Computed values

## AlPS4 (P-42c)
derived from diffusion Monte Carlo on cohesion (with LDA's fixed nodes) and from the RPA on formation and cohesion (on r2SCAN's orbitals) results
cohesive energy missed by the RPA: 0.18 eV/atom

## Ba6N3Br2F (P-3m1)
derived from diffusion Monte Carlo on cohesion (with LDA's fixed nodes) and from the RPA on formation and cohesion (on r2SCAN's orbitals) results
cohesive energy missed by the RPA: 0.18 eV/atom

## ordered MgTe0.25Se0.75 (I-42m)
derived from diffusion Monte Carlo on cohesion (with LDA's fixed nodes) and from the RPA on formation and cohesion (on r2SCAN's orbitals) results
cohesive energy missed by the RPA: 0.19 eV/atom